First-principles data

| Compound | Symmetry | System | Method | Remark | Result |
|---|---|---|---|---|---|
| In2CuAgSe4(101) surface | I-4, tetragonal | outermost layer Cu, subsurface Se and Ag, from the bulk band edges | DFT-HSE06 | - | surface ionization energy 5.78 eV |
| thorium hexaboride | Pm-3m, cubic | - | r2SCAN+SOC | The undoped crystal's own electrons and holes change the coefficient by 10 μV/K or more up to 10²¹ per cm³ at 300 K, up to 10²¹ at 600 K and up to 10²¹ at 900 K, and the second set's often at heavier doping and lower temperature too. Those values, of which some even have their sign reversed, hang on the overlap, and on giving electrons and holes the same relaxation time. r2SCAN can close a real gap | undoped Seebeck coefficient with scattering by density of states (300 K) 6 μV/K; undoped Seebeck coefficient with scattering by density of states (600 K) 11 μV/K; undoped Seebeck coefficient with scattering by density of states (900 K) 17 μV/K |
| Rh2Nd3Ge2 | Pbcm, orthorhombic | - | DFT-r2SCAN | 4f moments left out | net magnetic moment 0.00 μB per atom |
| Sc2CF2 | P-3m1, trigonal | 300 K | r2SCAN+rVV10 | - | frequency below which heat is carried in 100 nm grains (50%) 142 cm-1; frequency below which heat is carried in 100 nm grains (90%) 294 cm-1 |
| magnesium boron nitride | P4/mmm, tetragonal | at a pressure of 12 GPa | DFT-HSE06 | - | calculated smallest direct gap 1.510 eV |
| film of Re(0001) on NbC(001) | - | - | r2SCAN+rVV10 | - | work of separation 3.69 J/m²; work of adhesion (at most twice the metal's surface energy) 3.69 J/m²; contact angle 81 degrees; spacing 1.54 Å |
| full-Heusler ZrFe2Si | - | - | DFT-HSE06 | - | calculated band gap 2.10 eV |
| cinnabar-type mercuric telluride | - | Ca substituting for Hg, 1 of 12 replaced | DFT-r2SCAN | - | substitution energy -2.80 eV |
| Eu4Sb2O | I4/mmm, tetragonal | - | r2SCAN+rVV10 | - | mean Bader charge (Eu) 1.30 e; mean Bader charge (Sb) -1.88 e; mean Bader charge (O) -1.45 e |
| AgCu3 | P21/m, monoclinic | - | DFT-r2SCAN | - | colour CIELAB (L*) 86; colour CIELAB (a*) 2; colour CIELAB (b*) 10; colour CIELAB (C*) 11 |
| NpEu6O12 | R-3, rhombohedral | - | r2SCAN shifted to the HSE06 gap | - | onset of direct absorption at 1 per μm 3.27 eV; calculated onset above band gap 0.05 eV; onset of direct absorption at 10 per μm 3.28 eV; direct absorption at 589 nm 0.00 per μm; efficiency of an ideal solar cell 0.5 μm thick by direct absorption 2.4 % |
| octalithium plumbate | R-3, rhombohedral | Mg substituting for Li, 6c site at fractional coordinates (0, 0, 0.35), growth optimized for forming this defect | r2SCAN with HSE06 band edges | further charges may be stable | formation energy with Fermi level at valence band top (charge +1) -1.87 eV; formation energy with Fermi level at valence band top (charge -1) 5.51 eV; formation energy with Fermi level at valence band top (charge -2) 9.49 eV; formation energy with Fermi level at valence band top (charge -3) 13.47 eV |
| PdNdKO3 | C2/m, monoclinic | - | DFT-HSE06 | 4f levels left out | calculated least direct gap 2.60 eV |
| BiZn2SbO6 | R3 | at 300 K | DFT-r2SCAN | - | frequency below which heat is carried (50%) 44 cm-1; frequency below which heat is carried (90%) 234 cm-1 |
| SnNiSc | Pnma, orthorhombic | - | DFT-r2SCAN | metallic, and in good metals electrons carry most of the heat | electronic thermal conductivity by Wiedemann Franz at 300 K 23 W/(m K); bulk over shear modulus 2.51; longitudinal sound speed 4.94 km/s; transverse sound speed 2.52 km/s; mean sound speed 2.82 km/s; Debye temperature 321 K; minimum lattice thermal conductivity 0.81 W/(m K) |
| Mg2TlKF6 | P4/mmm, tetragonal | - | DFT-r2SCAN | - | shear modulus 46.5 GPa; Young's modulus 117 GPa; Poisson ratio 0.25; density 5.15 g/cm³; hydrostatic bulk modulus 79.0 GPa; universal anisotropy index 0.01 |